Computed values

Mg1 O6 Sb1 Ta1 [P4_2nm] / r²SCAN+rVV10 / conventional cell volume 203.0 Å³ / number of formula units Z 2
Ge1 In1 Sb1 Te4 [R3m] / vdW-DF2 / unit cell volume (hexagonal axes) 758.7 Å³ / number of atoms in the cell 21 / volume per atom 36.13 Å³
Al1 Ga1 In2 N2 P2 [P1] / GGA-PBEsol (remark: doubtful: it relaxed to a cell whose proportions differ from the given one's by over 8%) / cell volume V 278.2 Å³ / number of formula units Z 2
Sc2Mg3Ag3 [R3m] / r²SCAN / conventional cell volume (hexagonal axes) 469.9 Å³ / number of formula units Z 3 / volume per atom 19.58 Å³
Cl6 Cu1 Ni1 Tl2 [P-3m1] / r²SCAN / cell volume 238.7 Å³ / number of formula units Z 1
Ge2 Pb1 Si1 [Pmm2] / PET-OMat-S (machine-learned potential) / unit cell volume 109.4 Å³ / number of atoms in the cell 4
Ir2 Si3 [P-3m1] / revTPSS / unit cell volume (Z = 1) 72.01 Å³
Fe2As [P4/nmm] / r²SCAN / cell volume 83.88 Å³ / number of formula units Z 2
Ti6PdPt [Pm-3] / optB86b-vdW / volume of the conventional unit cell (Z = 1) 126.0 Å³
C2 Ge1 P1 Ti4 [P-6m2] / PET-MAD-S 1.6 (machine-learned potential) / cell volume (Z = 1) 103.3 Å³ / volume per atom 12.91 Å³
In1 Li2 Ru1 [F-43m] / AM05 / cell volume (Z = 4) 240.6 Å³
Bi2 La1 Pd1 [P4/nmm] / HSE / unit cell volume 218.1 Å³ / number of atoms in the cell 8 / volume per atom 27.26 Å³
In3MoO6 [Ia-3] / r²SCAN / unit-cell volume 1031 Å³ / number of atoms in the cell 80 / volume per atom 12.89 Å³
KCrSe2 [Fd-3m] / r²SCAN+rVV10 / unit cell volume (64 atoms) 1460 Å³
Mg1 Pd3 Zr2 [P4/mmm] / PET-OMat-S (machine-learned potential) / unit cell volume 108.3 Å³ / number of formula units Z 1 / volume per atom 18.05 Å³
tricopper antimonide [Pm-3m] / MS-PBEl / volume of the unit cell (4 atoms) 57.16 Å³ / volume per atom 14.29 Å³
Cr1 F7 Mo1 [P2_1] / r²SCAN+U / volume of the conventional unit cell (Z = 4) 494.6 Å³
Ra2Ca(BO3)2 [C2/m] / r²SCAN / volume of the unit cell 319.4 Å³ / number of formula units Z 2
Ca3 Ga2 Mg3 [P-62m] / GGA-PBEsol / volume of the unit cell 208.3 Å³ / number of atoms in the cell 8 / volume per atom 26.04 Å³
Mn3 Zn1 [P4/mmm] / r²SCAN / conventional cell volume (Z = 1) 58.16 Å³
K2NiF4-type strontium orthostannate [I4/mmm] / rigid-ion Morse (force field) / volume of the conventional unit cell (14 atoms) 210.4 Å³
C1 Nb1 S1 V1 [R3m] / GGA-PBE / unit cell volume (hexagonal axes, Z = 3) 153.3 Å³ / volume per atom 12.77 Å³
Cd1 Cu3 Mg2 Y3 [Amm2] / PET-OMAD-S (machine-learned potential) / conventional cell volume (18 atoms) 367.7 Å³
B2 PdCu [Pm-3m] / GGA-PBE / unit cell volume (Z = 1) 27.40 Å³
Pu2(CN2)3 [C2/m] / r²SCAN / unit-cell volume (Z = 2) 306.7 Å³ / volume per atom 13.94 Å³
Nb2AlC MAX phase [P63/mmc] / MACE-MPA-0 (machine-learned potential) / conventional cell volume 118.3 Å³ / number of atoms in the cell 8 / volume per atom 14.79 Å³
Au1 O2 Tl1 [R-3m] / r²SCAN / cell volume V (hexagonal axes) 196.0 Å³ / number of atoms in the cell 12 / volume per atom 16.33 Å³
Ag1 Ba1 P1 S4 [I-4] / PBEsol+D3 (remark: doubtful: it relaxed to a cell whose proportions differ from the given one's by over 8%) / volume of the unit cell (14 atoms) 381.8 Å³
Fe2 Mn1 Rh1 [I-4m2] / r²SCAN / unit-cell volume (Z = 2) 103.4 Å³ / volume per atom 12.92 Å³
Na2ZnSnO4 [I-42m] / r²SCAN / unit cell volume (Z = 2) 229.3 Å³
Hf3 P4 Rh4 Ti1 [P-43m] / PET-OMat-S (machine-learned potential) / unit cell volume 205.9 Å³ / number of formula units Z 1 / volume per atom 17.16 Å³
Ag2CdPbO4 [I-42m] / r²SCAN / unit cell volume 272.0 Å³ / number of atoms in the cell 16